{"compound": "ferroelectric Sn2P2S6", "method": "BLYP", "remark": "it relaxed far from the starting structure", "volume of the unit cell [Å³]": 1034, "number of formula units Z": 2}
{"compound": "InScN2", "space_group": "P-4m2", "method": "DFT (PBEsol)", "volume of the unit cell (4 atoms) [Å³]": 59.36}
{"compound": "AgCd2BSe4", "space_group": "I-4, #82", "method": "r2SCAN meta-GGA", "volume of the unit cell (Z = 2) [Å³]": 382.2}
{"compound": "Au2Cu2Sn", "space_group": "P4/mbm", "method": "DFT (PBEsol)", "volume of the unit cell [Å³]": 160.5, "number of atoms in the cell": 10}
{"compound": "In3AlBi4", "space_group": "Pm", "method": "HSE06 hybrid DFT", "volume of the unit cell (8 atoms) [Å³]": 293.4}
{"compound": "Hf2Zn", "space_group": "I4/mmm, #139", "method": "PET-OMAD-S (machine-learned potential)", "volume of the unit cell [Å³]": 114.8, "number of formula units Z": 2}
{"compound": "NiRuTaTe2", "space_group": "Pnma, #62", "method": "r²SCAN+rVV10", "volume of the unit cell (Z = 4) [Å³]": 403.6}
{"compound": "Zr3ZnN", "space_group": "Cmcm, #63", "method": "DFT (PBEsol)", "volume of the unit cell [Å³]": 332.8, "number of atoms in the cell": 20}
{"compound": "CdZn2S3", "space_group": "P6_3mc, #186", "method": "Stillinger-Weber (force field)", "volume of the unit cell [Å³]": 256.2, "number of formula units Z": 2, "volume per atom [Å³]": 21.35}
{"compound": "ordered Hg0.2Zn0.8S0.6Se0.4", "space_group": "Cm, #8", "method": "WC", "volume of the unit cell (20 atoms) [Å³]": 439.4}
{"compound": "HfIn3", "space_group": "I4/mmm, #139", "method": "r2SCAN meta-GGA", "volume of the unit cell (8 atoms) [Å³]": 176.3, "volume per atom [Å³]": 22.04}
{"compound": "PtNi3Pb4", "space_group": "R3m, #160", "method": "PW91", "volume of the unit cell (hexagonal axes, 24 atoms) [Å³]": 476.7, "volume per atom [Å³]": 19.86}
{"compound": "KOH", "space_group": "P2_1/c, #14", "method": "optB86b-vdW", "volume of the unit cell (Z = 4) [Å³]": 161.9}
{"compound": "Cs2Hg3S4", "space_group": "Ibam, #72", "method": "B3LYP", "volume of the unit cell (36 atoms) [Å³]": 1192, "volume per atom [Å³]": 33.11}
{"compound": "CoIn2", "space_group": "Fddd, #70", "method": "r2SCAN meta-GGA", "volume of the unit cell [Å³]": 865.1, "number of formula units Z": 16}
{"compound": "TiVGe", "space_group": "P-62m, #189", "method": "r2SCAN meta-GGA", "volume of the unit cell (Z = 3) [Å³]": 137.4}
{"compound": "Ti3MoCN", "space_group": "Imm2", "method": "MACE-MPA-0 (machine-learned potential)", "volume of the unit cell (Z = 2) [Å³]": 155.2, "volume per atom [Å³]": 12.93}
{"compound": "CuNbAl2", "space_group": "P4/mmm, #123", "method": "HSE06 hybrid DFT", "volume of the unit cell [Å³]": 59.17, "number of formula units Z": 1}
{"compound": "Ta3Ir4Al", "space_group": "P4/mmm, #123", "method": "PET-OMat-S (machine-learned potential)", "volume of the unit cell (8 atoms) [Å³]": 124.2, "volume per atom [Å³]": 15.52}
{"compound": "Sc4S3", "space_group": "R-3m, #166", "method": "rVV10", "volume of the unit cell (hexagonal axes) [Å³]": 406.0, "number of atoms in the cell": 21, "volume per atom [Å³]": 19.33}
{"compound": "MnO2", "space_group": "P42nm", "method": "SevenNet-l3i5 (machine-learned potential)", "volume of the unit cell [Å³]": 58.37, "number of formula units Z": 2}
{"compound": "Rh2ZnGe", "space_group": "Fm-3m, #225", "method": "DFT (PBEsol)", "volume of the unit cell [Å³]": 213.2, "number of formula units Z": 4, "volume per atom [Å³]": 13.33}
{"compound": "Li2RaGeTe4", "space_group": "I-42m", "method": "HSE06 hybrid DFT", "volume of the unit cell (Z = 2) [Å³]": 532.5}
{"compound": "LuZrCo2", "space_group": "Fm-3m, #225", "method": "r2SCAN meta-GGA", "volume of the unit cell [Å³]": 272.3, "number of atoms in the cell": 16}